When RbK3Zn4Br12 [R32] is calculated with r2SCAN+rVV10, the volume of the conventional unit cell (hexagonal axes) is 2430 Å³, the number of formula units Z is 3 and the volume per atom is 40.50 Å³.
We ran HSE06 on ThB2O5 [I-42d] and found that its cell volume (64 atoms) is 615.7 Å³.